First-principles data

## MgS2 (R-3m)
DFT-r2SCAN results
density ρ: 2.385 g/cm³
avg. NN distance r_NN: 2.257 Å
mean shortest distance from S to any other atom: 2.089 Å

## MgIrPdZn (Pmmm)
DFT-r2SCAN results
volume-normalised absorption cross-section of a small spherical particle in water over 400–700 nm: 18 μm²/μm³
volume-normalised absorption cross-section of a small spherical particle in water over 700–1350 nm: 5.0 μm²/μm³

## LiZrIrPb (F-43m), on the lattice of LiZrIrSn
DFT-PBEsol results
calculated minimum direct band gap: 1.975 eV

## Mg2Ni2Ga (C2/c)
DFT-r2SCAN results
principal EFG component V_zz at the Mg site: 1.33 ×10²¹ V/m²
(V_xx − V_yy)/V_zz at the Mg site: 0.77
absolute value of eQV_zz/h at the magnesium nucleus: 6.40 MHz
highest nuclear quadrupole resonance frequency of magnesium: 1.76 MHz
principal EFG component V_zz at the Ni site: -3.50 ×10²¹ V/m²
(V_xx − V_yy)/V_zz at the Ni site: 0.21